At the PBEsol level, InPt₂Ca₂ [C2/c] shows a unit cell volume (20 atoms) of 441.9 Å³.
At the r²SCAN level, SnPbSSe [R3m] shows a cell volume (hexagonal axes) of 651.1 Å³, a number of formula units Z of 6 and a volume per atom of 27.13 Å³.
According to HISS, HfLi2Au2Hg [Cm] has a unit cell volume (12 atoms) of 214.3 Å³.
At the PBEsol level, Mg5HgSSe5 [Cm] shows a cell volume V (Z = 2) of 622.9 Å³.
At the SevenNet-l3i5+D3(BJ) (machine-learned potential) level, Na₂H₄InO₄Cl [P4/nmm] shows a unit cell volume (Z = 2) of 315.3 Å³.
According to r²SCAN+rVV10, NbSi [Cmmm] has a cell volume of 63.19 Å³ and a number of formula units Z of 2.
According to r²SCAN, AlGaCu₂S₄ [P4̄m2] has a cell volume V of 147.5 Å³, a number of formula units Z of 1 and a volume per atom of 18.44 Å³.
At the r²SCAN level, GaFe₆ [C2/m] shows a unit cell volume (14 atoms) of 166.7 Å³ and a volume per atom of 11.91 Å³.
At the PBEsol level, Cr₄MnNiSe₈ [F4̄3m] (remark: doubtful) shows a unit cell volume (Z = 4) of 1082 Å³.
At the LDA level, face-centered cubic Cu shows a volume of the conventional unit cell of 43.51 Å³, a number of atoms in the cell of 4 and a volume per atom of 10.88 Å³.
According to r²SCAN, YTiO3 [R3c] has a volume of the unit cell (hexagonal axes, Z = 6) of 357.0 Å³.
According to r²SCAN, InSb₂AlAs₄ [I4̄] has a unit cell volume of 475.2 Å³ and a number of formula units Z of 2.
At the HSE06 level, Ag₃SbSe₃ [R3c] shows a unit cell volume (hexagonal axes, Z = 6) of 1091 Å³ and a volume per atom of 25.98 Å³.
According to PBEsol, Pt₃Nb₅Si₈ [Pm] has a unit-cell volume of 239.2 Å³ and a number of formula units Z of 1.
According to r²SCAN, Ga₂In₂As₃Sb [P3m1] has a conventional cell volume of 217.5 Å³ and a number of formula units Z of 1.
At the MS1 level, BiFePb₂O₆ [Fm3̄m] (remark: doubtful) shows a volume of the conventional unit cell (Z = 4) of 551.5 Å³ and a volume per atom of 13.79 Å³.
According to r²SCAN, Al₇Ga₃Se₁₅ [Cc] has a unit cell volume (100 atoms) of 2534 Å³.
At the PBEsol level, HgCdCu₄Si₂O₈ [Pm] shows a unit cell volume (16 atoms) of 189.6 Å³.
At the r²SCAN+rVV10 level, PdHgCl₄ [P4̄2₁m] shows a cell volume of 310.9 Å³ and a number of formula units Z of 2.
According to PET-MAD-S 1.6+D3(BJ) (machine-learned potential), CaSb₂F₁₂ [P1̄] has a unit cell volume (Z = 1) of 215.2 Å³.
At the PBEsol level, CoZnPt₂O₄ [P2/m] shows a cell volume V (Z = 1) of 85.08 Å³.
At the r²SCAN+rVV10 level, C₈H₈Cu₂Mo₄N₄O₁₃ [P1̄] shows a unit cell volume of 903.2 Å³ and a number of atoms in the cell of 78.
According to SG4, AlGaAg₂O₄ [Pmma] has a unit cell volume of 182.9 Å³, a number of atoms in the cell of 16 and a volume per atom of 11.43 Å³.
At the r²SCAN level, Ba₂AgB₂O₆ [C2/m] shows a unit cell volume of 314.8 Å³, a number of formula units Z of 2 and a volume per atom of 14.31 Å³.
At the PBEsol level, MgLi₇ [Im3̄m] shows a volume of the conventional unit cell of 320.1 Å³ and a number of formula units Z of 2.
At the r²SCAN level, Al₃AuPd₂ [P4/mmm] shows a unit cell volume of 88.68 Å³, a number of formula units Z of 1 and a volume per atom of 14.78 Å³.
According to SevenNet-0 (machine-learned potential), hcp Co [P63/mmc] has a cell volume V (2 atoms) of 21.56 Å³.
According to PET-OMat-S+D3(BJ) (machine-learned potential), Mo4S5Se3 [P3m1] has a cell volume V of 219.4 Å³, a number of atoms in the cell of 12 and a volume per atom of 18.28 Å³.
At the r²SCAN+U level, RuScMn₂O₆ [R3] shows a unit-cell volume (hexagonal axes) of 334.2 Å³ and a number of atoms in the cell of 30.
At the HSEsol level, InMg₅ [Amm2] shows a conventional cell volume (12 atoms) of 269.1 Å³.
According to r²SCAN, PbCd₂ [Fm3̄m] has a volume of the unit cell of 347.8 Å³ and a number of formula units Z of 4.
At the PBEsol level, C15 LaMg2 [Fd-3m] shows a cell volume (24 atoms) of 654.2 Å³ and a volume per atom of 27.26 Å³.